Simulation summary

- RbLiO [Pnma]: HSE06 total spin moment per formula unit 0.00 μB
- PtCo5Mo2 [Amm2, No. 38]: PBEsol (remark: another spin order may be lower) net moment 1.31 μB per formula unit
- AuMn2CrN [P4/mmm, No. 123]: PBEsol+SOC (remark: another spin order may be lower) net moment per formula unit 7.44 μB
- Ti13O22 [P-1, No. 2]: r2SCAN (remark: the magnetic order is undecided) magnetic moment per formula unit 8.00 μB
- PdFe5 [Cmmm, No. 65]: r2SCAN total magnetic moment 14.57 μB per formula unit
- RuIrCo4 [C2/m]: PBEsol (remark: another spin order may be lower) magnetic moment 7.66 μB/formula unit
- Sr5EuMg2Ag4 [I4/mmm]: HISS (remark: another spin order may be lower) net moment per formula unit 7.74 μB
- NbTaS4 [P-6m2, No. 187]: r2SCAN+rVV10 (remark: the magnetic order is undecided) net magnetic moment per formula unit 1.51 μB
- Zr5Sb3P [P6_3/mcm, No. 193]: PBEsol net moment per formula unit 0.00 μB
- V2CoPb2O8 [P2_1/m, No. 11]: PBE+U net magnetic moment 0.00 μB per formula unit
- FeMnKSe3 [C222_1, No. 20]: r2SCAN total spin moment 0.00 μB per formula unit
- silver tetraiodozincate (Ag2ZnI4) [I-4, No. 82]: r2SCAN+rVV10 total spin moment per formula unit 0.00 μB
- orthorhombic tin selenide [Pnma, No. 62]: r2SCAN+rVV10 net moment per formula unit 0.00 μB
- GdBiSe3 [Pnma]: r2SCAN (remark: the magnetic order is undecided) total magnetic moment per formula unit 0.00 μB
- Li3SbTe3 [P31m, No. 157]: r2SCAN+rVV10 magnetic moment 0.00 μB per formula unit
- Li2CaO2 [P-3m1]: HSE06 net magnetic moment 0.00 μB per formula unit